First-principles data

Measurements on La1 Mn1 O3 (Pnma) find an ordered moment of 3.7 μB (for Mn). Within r²SCAN+U, La1 Mn1 O3 (C2/c, no. 15) is found to have a largest atomic moment of 3.46 μB, a magnetisation of 0.77 T, a size of the spin polarisation at Fermi level of 100 % and a lead of parallel spins over the best other order of 95 meV per magnetic atom.
Within PBEsol, rhombohedral Al4C3 (+0.5% biaxial strain parallel to (0001)) is found to have a transverse speed of sound in a polycrystal of 6.180 km/s and an elastic Debye temperature of 899.4 K.
schafarzikite-type ZnSb2O4 (gap: G0W0) was studied in the Bethe-Salpeter equation (on r²SCAN's bands, from G0W0's gap), where its computed photon energy of the first bright exciton (counted from G0W0's gap) equals 4.07 eV.
Measurements on SnSe (Pnma) find a hole mass of 0.15 m_e (orthorhombic, density-of-states). α-SnSe (Pnma, no. 62) was studied in r²SCAN+rVV10, averaged at 300 K, where its mean hole mass equals 0.35 mₑ.